First-principles data

Formula  Symmetry  System  Theory  Remark  Result
PbMgC2O6  #148  using the BaMgC2O6 cell parameters  PET-OMat-S (machine-learned potential)  -  lowest optical phonon frequency at Γ (imaginary shown as negative) 68.40 cm-1
Cu2Co2PtNi  P4/mmm  -  HSE  doubtful  lowest optical phonon frequency at Γ (imaginary shown as negative) -148.6 cm-1
Fe2Rh3Pt2  #12  -  PET-OMat-S (machine-learned potential)  not the ground state  lowest optical phonon frequency at Γ (imaginary shown as negative) 96.83 cm-1
ordered GaSe0.5S0.5  #160  -0.5% [1-100] uniaxial strain  HSE06+D3(BJ)  -  lowest optical phonon frequency at Γ (imaginary shown as negative) 24.47 cm-1
AlB2PAs2  #44  uniaxial strain ∥ [010]: +3.6%, transverse dimensions constant  GGA-PBEsol  -  lowest optical phonon frequency at Γ (imaginary shown as negative) 143.9 cm-1
Ga2Al4As3N3  #156  -  PET-OMat-S (machine-learned potential)  -  lowest optical phonon frequency at Γ (imaginary shown as negative) 27.53 cm-1
Zn3SnO  #221  -  PET-OMAD-S (machine-learned potential)  -  lowest optical phonon frequency at Γ (imaginary shown as negative) -115.8 cm-1
ordered AlAs0.4Sb0.6  #119  -  PET-OMAD-S+D3(BJ) (machine-learned potential)  -  lowest optical phonon frequency at Γ (imaginary shown as negative) 52.54 cm-1; direction-averaged lattice contribution to the thermal conductivity at 300 K 24.70 W/m·K; phonon thermal conductivity perpendicular to the c-axis at 300 K 27.84 W/m·K; isotropic average of the lattice thermal conductivity tensor at 300 K in the absence of isotopic disorder 25.01 W/m·K
ordered ScP0.25As0.75  #65  -  GGA-PBEsol  -  lowest optical phonon frequency at Γ (imaginary shown as negative) 115.2 cm-1
MgBi4O8  #2  -2% equibiaxial strain in (001)  GGA-PBEsol  -  lowest optical phonon frequency at Γ (imaginary shown as negative) 49.77 cm-1
BaSrTiNbO6  #216  -  GGA-PBEsol  -  lowest optical phonon frequency at Γ (imaginary shown as negative) 86.80 cm-1; electron-phonon mass enhancement parameter λ 0.183; mean free path l_e of conduction electrons at 300 K 14.63 nm
LiAgAl2Se4  #121  -  r²SCAN  -  lowest optical phonon frequency at Γ (imaginary shown as negative) 56.32 cm-1; direction-averaged optical dielectric constant 5.275; direction-averaged n(0) 2.297; double refraction (n_e − n_o) 0.011